First-principles data

SrMgZn2F8 [Cmmm, no. 65]; DFT-r2SCAN; formation energy: -3.2 eV per atom
Sr2ThS4 [Pbam]; r2SCAN+rVV10; formation energy: -2.4 eV per atom
monoclinic HfO2 [P21/c, no. 14], Sr substituting for Hf paired with In substituting for Hf; PBE0 (remark: the host may rearrange around In_Hf–Sr_Hf(0); the host may rearrange around In_Hf–Sr_Hf(-1)); transition level above valence band (0/-1): 1.12 eV
Rb2Nb(IO3)6 [R-3, no. 148]; DFT-r2SCAN; site moments (Nb): 0.41 μB
FrNiNbO2F4 [C2, no. 5]; r2SCAN+U; formation energy: -2.9 eV per atom
RhCuTe4 [P2/m, no. 10], +1.6% [100] uniaxial strain; DFT-HSE06; calculated band gap: 0.0 eV
NbRhP [P-62m, no. 189]; DFT-r2SCAN; absorption of a small sphere in water (400 to 700 nm): 11 μm²/μm³; absorption of a small sphere in water (700 to 1350 nm): 4.1 μm²/μm³
C17H13N3OS [P21/m]; r2SCAN+rVV10; energy above hull: 250 meV/atom; cohesive energy: 5.20 eV/atom; density: 1.46 g/cm³
Ba3Rh2O7 [I4/mmm]; DFT-r2SCAN; largest spin moment within a sphere: 0.56 μB
CuCrSbO6 [P42nm, no. 102], T/K = 600; r2SCAN+U; lattice thermal conductivity (a): 6.3 W/(m K); lattice thermal conductivity (b): 6.3 W/(m K); lattice thermal conductivity (c): 7.1 W/(m K)
Na4YPu3S8 [R-3m, no. 166]; DFT-r2SCAN; net magnetic moment: 0.9 μB per atom
diopside (CaMgSi2O6) [C2/c]; DFT-r2SCAN; highest polar longitudinal frequency: 1136 cm-1
Zr3Ni2Pd2Sb4 [Pm, no. 6]; DFT-r2SCAN; states at Fermi level with spin-orbit coupling: 0.29 per eV per atom
CaPdPtAu4 [I-4m2, no. 119]; PBEsol+DMFT; largest lasting moment of a d shell in the paramagnet: 0.021 μB; largest instantaneous moment of a d shell: 0.647 μB; mass enhancement of the quasiparticles: 1.012
Ti2MnCoRh2Ga2 [P-4m2], (101) surface, ending in 2 Ti over 2 Rh and, on the other side, ending in MnCo over 2 Ga; DFT-r2SCAN; mean surface energy: 2.12 J/m²; mean tensile surface stress averaged over directions: 1.5 N/m
Ba2GaSbO [P21/m, no. 11], mobile holes (h⁺); r2SCAN with spin–orbit coupling (remark: The undoped crystal's own electrons and holes change the coefficient by 10 μV/K or more up to 10¹⁹ per cm³ at 600 K and up to 10²⁰ at 900 K, and the second set's often at heavier doping and lower temperature too. Those values, of which some even have their sign reversed, hang on the gap, and on giving electrons and holes the same relaxation time. r2SCAN usually makes a gap too narrow. HSE06 gives these bands a gap of 0.51 eV); Seebeck coefficient at 300 K (doping 1e+18 per cm³): 513 μV/K; Seebeck coefficient at 300 K (doping 1e+19 per cm³): 318 μV/K; Seebeck coefficient at 300 K (doping 1e+20 per cm³): 137 μV/K; Seebeck coefficient at 300 K (doping 1e+21 per cm³): 26 μV/K
Sr6CaZr(BO3)6 [R-3, no. 148]; DFT-r2SCAN; strongest infrared line: 1158 cm-1; strongest infrared line's intensity: 7068 km/mol; total infrared intensity: 25673 km/mol; highest polar longitudinal frequency: 1380 cm-1
sulphotsumoite (Bi3Te2S); r2SCAN+rVV10; volume: 32 Å³ per atom
ordered Ni2Sn0.5Si0.5O4 [F-43m, no. 216], noncoplanar tetrahedral spin state; DFT (LDA); largest spin moment on one atom: 1.480 μB; energy relative to the parallel start: 21.88 meV per Ni atom
In2GaN3 [P-3m1], -0.75% uniaxial strain along [0001]; DFT-r2SCAN; volume: 12 Å³ per atom
Mn5FeCo4 [P4/mmm, no. 123]; DFT-r2SCAN; reflectance (450 nm): 53 %; reflectance (550 nm): 48 %; reflectance (633 nm): 48 %; reflectance (650 nm): 49 %
ScZrPdPt [F-43m, no. 216]; DFT-r2SCAN; elastic constant (C12): 130 GPa; elastic constant (C44): 39.1 GPa
Mg3ZnO4 [P4/nmm], -2.25% biaxial strain in the (001) plane; vdW-DF-cx; volume: 9 Å³ per atom
Pnnm CuSe2(010) on Fm-3m CaF2(111); r2SCAN+rVV10 (remark: this method failed a lab check: work of separation); work of separation: 0.24 J/m²
ZrPtAg [I4mm, no. 107], lattice fixed to that of TiPtAg; DFT-HSE06 (remark: without LO-TO splitting); highest zone-center phonon frequency: 240 cm⁻¹
Co5Rh4Be3 [P4/mmm], double counting: fixed, bands: r2scan, kelvin: 600; r2SCAN+DMFT at 600 K with a fixed double counting, paramagnetic; paramagnet's gap by DMFT: 0.0 eV
PdZnIn [Cmcm, no. 63]; DFT-r2SCAN; density: 9.20 g/cm³; energy above competing phases: 28 meV/atom; cohesive energy: 3.10 eV/atom; states at Fermi level: 0.27 per eV per atom
K2LiSb3O9 [Pnn2, no. 34]; DFT-r2SCAN; formation energy: -1.8 eV per atom
TlHgPuBr6 [P-31c, no. 163]; r2SCAN+U; energy above hull: 47 meV/atom; density: 5.56 g/cm³
La2AgP2O [C2/m], electrons; HSE06 with spin–orbit coupling; highest power factor over relaxation time (300 K): 6.7 ×10¹⁰ W/(m K² s); highest power factor over relaxation time (600 K): 15 ×10¹⁰ W/(m K² s); highest power factor over relaxation time (900 K): 22 ×10¹⁰ W/(m K² s)
AgCuIn2Te4 [I-42m, no. 121]; r2SCAN with spin–orbit coupling (remark: The undoped crystal's own electrons and holes change the coefficient by 10 μV/K or more up to 10¹⁸ per cm³ at 300 K, up to 10¹⁹ at 600 K and up to 10²⁰ at 900 K, and the second set's often at heavier doping and lower temperature too. Those values, of which some even have their sign reversed, hang on the gap, and on giving electrons and holes the same relaxation time. r2SCAN usually makes a gap too narrow. HSE06 gives these bands a gap of 0.52 eV); undoped conductivity over relaxation time (a, 300 K): 0.12 ×10¹⁸ per Ω m s; undoped conductivity over relaxation time (a, 600 K): 0.71 ×10¹⁸ per Ω m s; undoped conductivity over relaxation time (a, 900 K): 2.1 ×10¹⁸ per Ω m s; undoped conductivity over relaxation time (c, 300 K): 0.12 ×10¹⁸ per Ω m s; undoped conductivity over relaxation time (c, 600 K): 0.68 ×10¹⁸ per Ω m s; undoped conductivity over relaxation time (c, 900 K): 1.9 ×10¹⁸ per Ω m s
Li4MnSn2Se7 [Cc, no. 9]; r2SCAN+rVV10; elastic constant (C44): 11.4 GPa; elastic constant (C55): 17.9 GPa; elastic constant (C66): 12.1 GPa; elastic constant (C15): 2.3 GPa; elastic constant (C25): -1.5 GPa; elastic constant (C35): 0.1 GPa